Cu2 Ge2 Te3 (space group Imm2)
functional: r2SCAN+rVV10
volume: 25.9 Å³ per atom

B1 Ca1 Pd1 Pt2 (space group P4/mmm)
functional: r²SCAN
mean Bader basin volume (Ca): 11.9 Å³
mean Bader basin volume (Pd): 18.4 Å³
mean Bader basin volume (Pt): 20.9 Å³
mean Bader basin volume (B): 6.3 Å³

Al1 Eu2 Pt4 Si3 (space group P4̄m2)
functional: r²SCAN
resistivity times mean free path along worst axis: 32.7 ×10⁻¹⁶ Ω m²

Al1 P1 Se3 (space group C2/m)
functional: r2SCAN+rVV10 shifted to the HSE06 gap
theoretical onset above band gap: 0.27 eV
onset of direct absorption at 10 per μm: 3.07 eV
direct absorption at 589 nm: 0.91 per μm
efficiency of an ideal solar cell 0.5 μm thick by direct absorption: 19.6 %

Cu2ZnSiS4 (space group Pc), +2.4% biaxial strain in the (100) plane
functional: DD-r2SCANH
theoretical smallest direct gap: 3.095 eV
lab value: unstrained Cu2ZnSiS4 (wurtz-stannite, Pmn21): smallest direct gap = 3.32 eV (300 K)

MgFeIr2 (space group Fm-3m)
functional: r²SCAN
density: 13.86 g/cm³
energy above competing phases: 11 meV/atom
cohesive energy: 5.44 eV/atom
states at Fermi level: 0.32 per eV per atom

Sb2 Sn2 Te5 (space group P3̄m1), mobile electrons
functional: HSE06+SOC
Seebeck coefficient at 900 K (doping 1e+18 per cm³): 121 μV/K
Seebeck coefficient at 900 K (doping 1e+20 per cm³): -166 μV/K

C₁₃H₉MnNO₅ (space group Imma)
functional: r2SCAN+rVV10 shifted to the HSE06 gap
refractive index at long wavelengths: 1.74
electronic permittivity: 3.03
refractive index at 589 nm: 1.82
birefringence at long wavelengths: 0.109
birefringence at 589 nm: 0.134
Abbe number: 8.8

Ir2 Sb1 Y5 (space group I4/mcm)
functional: r²SCAN
states at the Fermi level per eV per atom of its element (Y 4d): 0.91
states at the Fermi level per eV per atom of its element (Ir 5d): 0.33
states at the Fermi level per eV per atom of its element (Sb 5s): 0.013
states at the Fermi level per eV per atom of its element (Sb 5p): 0.17

Ag4 Sb3 Se8 (space group R3̄m)
functional: r2SCAN+rVV10
theoretical band gap: 0.00 eV

Ge4 Ni4 Zr3 (space group Immm)
functional: r²SCAN
mean Bader basin volume (Zr): 13.9 Å³
mean Bader basin volume (Ni): 13.1 Å³
mean Bader basin volume (Ge): 17.7 Å³

I-Cu₂WS₄ (space group I4̄2m)
functional: PBEsol, with HSE06's band energies
acoustic phonons' share of the electrons' resistance, to the nearest 5%: 40 %
momentum relaxation time of electrons: 46 fs
electron mobility from full matrix elements, along the best axis: 59 cm²/(V s)
size of the Seebeck coefficient with 10¹⁸ electrons per cm³, by that model: 530 μV/K
electrons' density-of-states mass on HSE06's bands: 2.16 mₑ
electron mobility in the basal plane: 59 cm²/(V s)